Crystal  Space group  Functional  Electrical resistivity due to phonon scattering at 77 K in the Ziman approximation, using r2SCAN with any correction for spin-orbit interaction [micro-ohm cm]
LuPdGa2  Cmcm  the Boltzmann equation for a metal (r²SCAN, scaled by Ziman's formula, with PBEsol's spin-orbit correction)  3.96